Computed values

- CaLa2Co4Ga2 in C2/m: r2SCAN Ca 3d contribution to N(EF) in states per eV per Ca atom 0.14, La 5d contribution to N(EF) in states per eV per La atom 0.42, La 4f contribution to N(EF) in states per eV per La atom 0.056, Co 3d contribution to N(EF) in states per eV per Co atom 0.40, Ga 4s contribution to N(EF) in states per eV per Ga atom 0.023, Ga 4p contribution to N(EF) in states per eV per Ga atom 0.37
- MgCdZn2S4 in I-42m: r2SCAN effective mass of electrons 0.22 m_e
- Ba7LuTa16O48 in Cm: B3LYP formation energy per atom -3.29 eV/atom
- Ba2Gd(BO3)2Cl in P21/m: r2SCAN mean combined spin moment of each Gd atom and the polarization it induces 7 Bohr magnetons
- zinc-blende ZnPo: PET-MAD-S 1.6 (machine-learned potential) longitudinal wave speed cL in a polycrystal 3.020 km/s, aggregate shear-wave velocity VS 1.585 km/s, Debye temperature (elastic) 166.8 K
- YZnSn2 in P4/nmm: r2SCAN lightness (L*) 80, CIELAB red-green coordinate a* -1, colour coordinate b* -4, CIE 1976 a,b chroma 4
- BaAu2Sn2 in I4/mmm: r2SCAN electric field gradient Vzz at Ba -1.28 ×10²¹ V/m², asymmetry parameter of the electric field gradient at Ba 0.00, magnitude of the Ba quadrupole coupling constant 7.28 MHz, highest-frequency Ba NQR line 3.64 MHz, electric field gradient Vzz at Sn 8.37 ×10²¹ V/m², asymmetry parameter of the electric field gradient at Sn 0.00
- C22H18B2 in P21/c, under an applied pressure of 4 GPa: vdW-DF2 orientationally averaged effective hole mass (harmonic average) 2.422 m_e